compound & theory & remark & result \\
\hline
Ia-3 Mg3P2(100) on P42/nmc ZrO2(001) & r2SCAN+rVV10 & - & work of separation 1.56 J/m²; shortest distance across 1.99 Å; interface dipole 0.08 eV \\
R-3m PtCoO2(01-12)/Pmn21 Cu2ZnSiS4(010) stack & r2SCAN+rVV10 & this method failed a lab check: work of separation & work of separation 1.15 J/m² \\
P42/mnm ZnSb2O6(100)/Fm-3m CsH(100) stack & r2SCAN+rVV10 & - & work of separation 0.46 J/m²; shortest distance across 2.98 Å; interface dipole 2.50 eV \\
P63/mmc C(0001)/P63/mmc Zr(0001) stack & r2SCAN+rVV10 & - & work of separation 1.76 J/m²; shortest distance across 2.36 Å; contact potential -0.11 eV \\